Compound, Symmetry, Theory, Result
NaOH, P21/m, PET-MAD-S 1.6+D3(BJ) (machine-learned potential), cell volume 57.46 Å³; number of atoms in the cell 6
ordered YSc0.5Al0.5N2, Pmm2, PET-OMAD-S (machine-learned potential), cell volume 113.0 Å³; number of atoms in the cell 8
SnIn2Sc3, P4/mmm, PET-MAD-S 1.6 (machine-learned potential), cell volume (6 atoms) 133.3 Å³; volume per atom 22.22 Å³
Pd2LaBaSb2, P-3m1, GGA-PBEsol, cell volume (6 atoms) 161.1 Å³
Zr20SnSb12N3, P-31m, r²SCAN, cell volume 745.6 Å³; number of atoms in the cell 36
CrMn3Cd2O8, R-3, r²SCAN, cell volume (hexagonal axes) 491.4 Å³; number of atoms in the cell 42
In2Zn2S5, R3m, SevenNet-l3i5+D3(BJ) (machine-learned potential), "cell volume (hexagonal axes, 27 atoms) 595.1 Å³"
Zn3GeO4, R3m, rev-vdW-DF2, cell volume (hexagonal axes) 298.9 Å³; number of formula units Z 3
GeScSbS4, I-4m2, MACE-MPA-0 (machine-learned potential), cell volume 312.3 Å³; number of formula units Z 2; volume per atom 22.31 Å³
MgCuZn2O4, Pm, SevenNet-0 (machine-learned potential), cell volume (16 atoms) 196.0 Å³
HfAgF5, Immm, r²SCAN, cell volume 247.7 Å³; number of atoms in the cell 14; volume per atom 17.69 Å³
AlCr2ZrC2, P63/mmc, r2SCAN+rVV10, cell volume (Z = 2) 149.1 Å³
ReW3C4, P-6m2, r²SCAN, cell volume (8 atoms) 82.32 Å³
Cu2Pt, Fm-3m, EAM (force field), cell volume 173.9 Å³; number of formula units Z 4; volume per atom 14.49 Å³
BaGe2P2, I4/mmm, GGA-PBEsol, cell volume 230.8 Å³; number of formula units Z 2
TiHfGe4, Amm2, PET-MAD-S 1.6 (machine-learned potential), cell volume 202.2 Å³; number of formula units Z 2
Al4NPAs2, P-4m2, GGA-PBEsol, cell volume (Z = 1) 146.4 Å³
TaTi8, I4/mmm, GGA-PBEsol, cell volume (Z = 2) 302.4 Å³
ZnSr2Mg, P4/mmm, GGA-PBEsol, cell volume 125.2 Å³; number of formula units Z 1; volume per atom 31.30 Å³
Y2V2O7, Fd-3m, SevenNet-0 (machine-learned potential), cell volume (88 atoms) 1040 Å³; volume per atom 11.81 Å³
VNbBr6, I4/mmm, HSE, cell volume 565.0 Å³; number of atoms in the cell 16; volume per atom 35.31 Å³
tetragonal BaTiO3, P4mm, r²SCAN, cell volume 64.87 Å³; number of formula units Z 1
La2C3N6, C2/m, r2SCAN+rVV10, cell volume (22 atoms) 325.8 Å³
TeO2, Fdd2, GGA-PBEsol, cell volume 369.6 Å³; number of formula units Z 8
AlCl3, R-3c, r²SCAN, "cell volume (hexagonal axes, Z = 6) 487.7 Å³"
NpScBa2O6, Fm-3m, r²SCAN, cell volume 611.2 Å³; number of formula units Z 4
gray As, R-3m, revPBE+D3, cell volume (hexagonal axes) 120.5 Å³; number of atoms in the cell 6; volume per atom 20.09 Å³
LaRu2P2, I4/mmm, GGA-PBEsol, cell volume (10 atoms) 170.8 Å³
AlNi2La2, P4/mbm, r²SCAN, cell volume (Z = 2) 213.2 Å³
Bi24TcAs7S48, P1, r2SCAN+rVV10, cell volume 2010 Å³; number of formula units Z 1
ordered TiS1.4Se0.6, P3m1, PBE+D3(BJ), cell volume 280.4 Å³; number of atoms in the cell 15
Ag4Zr2Se3S3, Cm, PET-OMat-S+D3(BJ) (machine-learned potential), cell volume 512.4 Å³; number of formula units Z 2